Within r2SCAN meta-GGA, Zr5Sb3O in P6_3/mcm, hexagonal is found to have an absorption cross section per particle volume (C_abs/V) for a small sphere immersed in water, 400 to 700 nm of 17 μm²/μm³ and an absorption cross section per particle volume (C_abs/V) for a small sphere immersed in water, 700 to 1350 nm of 4.5 μm²/μm³. HoRh3B2 in P6/mmm, hexagonal was studied in r2SCAN meta-GGA, where its absorption cross section per particle volume (C_abs/V) for a small sphere immersed in water, 400 to 700 nm equals 18 μm²/μm³ and its absorption cross section per particle volume (C_abs/V) for a small sphere immersed in water, 700 to 1350 nm equals 3.8 μm²/μm³. Within r2SCAN meta-GGA, Sc6Ge2SiS3 in C2/m is found to have an absorption cross section per particle volume (C_abs/V) for a small sphere immersed in water, 400 to 700 nm of 18 μm²/μm³ and an absorption cross section per particle volume (C_abs/V) for a small sphere immersed in water, 700 to 1350 nm of 6.5 μm²/μm³. TaRuGa in P-62m, hexagonal was studied in r2SCAN meta-GGA, where its absorption cross section per particle volume (C_abs/V) for a small sphere immersed in water, 400 to 700 nm equals 7.6 μm²/μm³ and its absorption cross section per particle volume (C_abs/V) for a small sphere immersed in water, 700 to 1350 nm equals 2.0 μm²/μm³. Within r2SCAN meta-GGA, Ba3BiSb2O9 in P-3m1, trigonal is found to have an absorption cross section per particle volume (C_abs/V) for a small sphere immersed in water, 400 to 700 nm of 11 μm²/μm³ and an absorption cross section per particle volume (C_abs/V) for a small sphere immersed in water, 700 to 1350 nm of 6.0 μm²/μm³. BaCu2Ga in Pmmn, orthorhombic was studied in r2SCAN meta-GGA, where its absorption cross section per particle volume (C_abs/V) for a small sphere immersed in water, 400 to 700 nm equals 31 μm²/μm³ and its absorption cross section per particle volume (C_abs/V) for a small sphere immersed in water, 700 to 1350 nm equals 5.3 μm²/μm³. TiNbMn2 in P4/mmm, tetragonal was studied in r2SCAN meta-GGA, where its absorption cross section per particle volume (C_abs/V) for a small sphere immersed in water, 400 to 700 nm equals 7.3 μm²/μm³ and its absorption cross section per particle volume (C_abs/V) for a small sphere immersed in water, 700 to 1350 nm equals 5.0 μm²/μm³. Y2MgSn9 in P4/mmm was studied in r2SCAN meta-GGA, where its absorption cross section per particle volume (C_abs/V) for a small sphere immersed in water, 400 to 700 nm equals 8.9 μm²/μm³ and its absorption cross section per particle volume (C_abs/V) for a small sphere immersed in water, 700 to 1350 nm equals 1.8 μm²/μm³. Within r2SCAN meta-GGA, La5Ni2Si in I4/mcm, tetragonal is found to have an absorption cross section per particle volume (C_abs/V) for a small sphere immersed in water, 400 to 700 nm of 16 μm²/μm³ and an absorption cross section per particle volume (C_abs/V) for a small sphere immersed in water, 700 to 1350 nm of 5.1 μm²/μm³. SrCoZn2Ga in P4/mmm, tetragonal was studied in r2SCAN meta-GGA, where its absorption cross section per particle volume (C_abs/V) for a small sphere immersed in water, 400 to 700 nm equals 12 μm²/μm³ and its absorption cross section per particle volume (C_abs/V) for a small sphere immersed in water, 700 to 1350 nm equals 3.0 μm²/μm³. Within r2SCAN meta-GGA, NbCr2Ni9 in P4/mmm, tetragonal is found to have an absorption cross section per particle volume (C_abs/V) for a small sphere immersed in water, 400 to 700 nm of 8.9 μm²/μm³ and an absorption cross section per particle volume (C_abs/V) for a small sphere immersed in water, 700 to 1350 nm of 3.3 μm²/μm³. Within r2SCAN meta-GGA, Ir2MoGa in P4/mmm is found to have an absorption cross section per particle volume (C_abs/V) for a small sphere immersed in water, 400 to 700 nm of 10 μm²/μm³ and an absorption cross section per particle volume (C_abs/V) for a small sphere immersed in water, 700 to 1350 nm of 4.1 μm²/μm³. Within r2SCAN meta-GGA, Mg5Sn2Si2 in Cmce, orthorhombic is found to have an absorption cross section per particle volume (C_abs/V) for a small sphere immersed in water, 400 to 700 nm of 9.7 μm²/μm³ and an absorption cross section per particle volume (C_abs/V) for a small sphere immersed in water, 700 to 1350 nm of 3.6 μm²/μm³. Within r2SCAN meta-GGA, AgGa in R-3m is found to have an absorption cross section per particle volume (C_abs/V) for a small sphere immersed in water, 400 to 700 nm of 7.2 μm²/μm³ and an absorption cross section per particle volume (C_abs/V) for a small sphere immersed in water, 700 to 1350 nm of 2.3 μm²/μm³. WCrAl in P3m1, trigonal was studied in r2SCAN meta-GGA, where its absorption cross section per particle volume (C_abs/V) for a small sphere immersed in water, 400 to 700 nm equals 9.1 μm²/μm³ and its absorption cross section per particle volume (C_abs/V) for a small sphere immersed in water, 700 to 1350 nm equals 2.3 μm²/μm³. Within r2SCAN meta-GGA, Y2ScIn9 in P4/mmm, tetragonal is found to have an absorption cross section per particle volume (C_abs/V) for a small sphere immersed in water, 400 to 700 nm of 13 μm²/μm³ and an absorption cross section per particle volume (C_abs/V) for a small sphere immersed in water, 700 to 1350 nm of 3.5 μm²/μm³. BaMgAlGe2 in I-4m2, tetragonal was studied in r2SCAN meta-GGA, where its absorption cross section per particle volume (C_abs/V) for a small sphere immersed in water, 400 to 700 nm equals 9.4 μm²/μm³ and its absorption cross section per particle volume (C_abs/V) for a small sphere immersed in water, 700 to 1350 nm equals 5.5 μm²/μm³. Within r2SCAN meta-GGA, NdCoAl4 in Pmma, orthorhombic is found to have an absorption cross section per particle volume (C_abs/V) for a small sphere immersed in water, 400 to 700 nm of 11 μm²/μm³ and an absorption cross section per particle volume (C_abs/V) for a small sphere immersed in water, 700 to 1350 nm of 3.0 μm²/μm³. Within r2SCAN meta-GGA, PdSi2 in Cmce, orthorhombic is found to have an absorption cross section per particle volume (C_abs/V) for a small sphere immersed in water, 400 to 700 nm of 11 μm²/μm³ and an absorption cross section per particle volume (C_abs/V) for a small sphere immersed in water, 700 to 1350 nm of 6.4 μm²/μm³. Y2Pt4SnSi3 in P-4m2, tetragonal was studied in r2SCAN meta-GGA, where its absorption cross section per particle volume (C_abs/V) for a small sphere immersed in water, 400 to 700 nm equals 19 μm²/μm³ and its absorption cross section per particle volume (C_abs/V) for a small sphere immersed in water, 700 to 1350 nm equals 8.7 μm²/μm³. Within r2SCAN meta-GGA, Zr12AgZn3 in P4/mmm, tetragonal is found to have an absorption cross section per particle volume (C_abs/V) for a small sphere immersed in water, 400 to 700 nm of 16 μm²/μm³ and an absorption cross section per particle volume (C_abs/V) for a small sphere immersed in water, 700 to 1350 nm of 3.8 μm²/μm³. NbAlB4 in P6/mmm was studied in r2SCAN meta-GGA, where its absorption cross section per particle volume (C_abs/V) for a small sphere immersed in water, 400 to 700 nm equals 11 μm²/μm³ and its absorption cross section per particle volume (C_abs/V) for a small sphere immersed in water, 700 to 1350 nm equals 4.6 μm²/μm³. Within r2SCAN meta-GGA, Ta3FeB7 in Cmcm is found to have an absorption cross section per particle volume (C_abs/V) for a small sphere immersed in water, 400 to 700 nm of 14 μm²/μm³ and an absorption cross section per particle volume (C_abs/V) for a small sphere immersed in water, 700 to 1350 nm of 3.5 μm²/μm³. FeNi3P2 in Ibam, orthorhombic was studied in r2SCAN meta-GGA, where its absorption cross section per particle volume (C_abs/V) for a small sphere immersed in water, 400 to 700 nm equals 16 μm²/μm³ and its absorption cross section per particle volume (C_abs/V) for a small sphere immersed in water, 700 to 1350 nm equals 4.6 μm²/μm³.